First-principles data

Crystal & Space group & Theory & Result \\
\hline
monoclinic YCu$_2$Te$_3$ & C2/m, no. 12 & r2SCAN+rVV10 & states at the Fermi level per eV per atom of its element (Y 4d) 0.21; states at the Fermi level per eV per atom of its element (Cu 3d) 0.28; states at the Fermi level per eV per atom of its element (Te 5s) 0.009; states at the Fermi level per eV per atom of its element (Te 5p) 0.55 \\
hexagonal ZrNbB$_4$ & P6/mmm, no. 191 & DFT-r2SCAN & states at the Fermi level per eV per atom of its element (Zr 4d) 0.36; states at the Fermi level per eV per atom of its element (Nb 4d) 0.62; states at the Fermi level per eV per atom of its element (B 2p) 0.084 \\
monoclinic CaRuSi$_2$ & P2$_1$/m, no. 11 & DFT-r2SCAN & states at the Fermi level per eV per atom of its element (Ca 3d) 0.31; states at the Fermi level per eV per atom of its element (Ru 4d) 0.57; states at the Fermi level per eV per atom of its element (Si 3p) 0.22 \\
tetragonal Sr$_2$Pd$_3$PtSb$_4$ & P$\bar{4}$m2, no. 115 & DFT-r2SCAN & states at the Fermi level per eV per atom of its element (Sr 4d) 0.34; states at the Fermi level per eV per atom of its element (Pd 4d) 0.24; states at the Fermi level per eV per atom of its element (Pt 5d) 0.40; states at the Fermi level per eV per atom of its element (Sb 5s) 0.049; states at the Fermi level per eV per atom of its element (Sb 5p) 0.44 \\